{"formula": "Ti₂Cr₂C₃", "sg": "R3m", "xc": "mBEEF", "remark": "another spin order may be lower", "magnetic moment [μB per formula unit]": 2.95}
{"formula": "KLiPuCl5", "sg": "C2/c", "xc": "r2SCAN+U", "magnetic moment [μB per formula unit]": 5.00}
{"formula": "CoCrF₅", "sg": "Cmcm", "xc": "r2SCAN", "remark": "another spin order may be lower", "total spin moment per formula unit [μB]": 6.00}
{"formula": "CaCu5-type lanthanum pentanickel", "xc": "revPBE", "magnetic moment [μB/formula unit]": 1.49}
{"formula": "ThCoGaH₂", "sg": "P6₃/mmc", "xc": "PBEsol", "magnetic moment [μB/formula unit]": 0.00}
{"formula": "lithium tungstate(IV)", "xc": "r2SCAN", "total magnetic moment [μB/formula unit]": 0.00}
{"formula": "DyNiGa₄", "sg": "Cmcm", "xc": "r2SCAN", "remark": "4f moments left out", "net moment [μB/formula unit]": 0.00}
{"formula": "Sr₂FeH₆", "sg": "Fm3̄m", "xc": "r2SCAN", "net moment per formula unit [μB]": 0.00}
{"formula": "bismuth copper oxytelluride", "sg": "P4/nmm", "xc": "r2SCAN+rVV10", "magnetic moment [μB per formula unit]": 0.00}
{"formula": "hydrogen chloride", "sg": "R3", "xc": "r2SCAN+rVV10", "magnetic moment per formula unit [μB]": 0.00}
{"formula": "MnSnS₄", "sg": "P2/m", "xc": "rVV10", "remark": "other calculations of this phase find no net moment", "total magnetic moment [μB/formula unit]": 2.85}
{"formula": "delafossite copper gallium oxide", "xc": "HSE06", "total magnetic moment [μB per formula unit]": 0.00}
{"formula": "Y₆Cu₅Si₇", "sg": "P6̄2m", "xc": "PBEsol", "total magnetic moment per formula unit [μB]": 0.00}
{"formula": "YPtGe", "sg": "Pnma", "xc": "r2SCAN", "total spin moment per formula unit [μB]": 0.00}
{"formula": "InVSe₄", "sg": "P2/m", "xc": "LDA", "magnetic moment per formula unit [μB]": 0.27}
{"formula": "Pd₅Ni", "sg": "R32", "xc": "r2SCAN", "total magnetic moment per formula unit [μB]": 2.67}